DFT results

| formula | space group | theory | result |
|---|---|---|---|
| Au2 Sc1 | #139 | DFT-LDA | unit cell volume (6 atoms) 103.7 Å³ |
| CaMgAu2In2 | P-3m1 | r2SCAN meta-GGA | unit cell volume 134.2 Å³; number of atoms in the cell 6; volume per atom 22.37 Å³ |
| Cd3 S2 Se2 Zn1 | #160 | DFT (PBEsol) | cell volume (hexagonal axes) 599.8 Å³; number of atoms in the cell 24 |
| germanium dioxide | #141 | r2SCAN meta-GGA | cell volume 124.1 Å³; number of atoms in the cell 12 |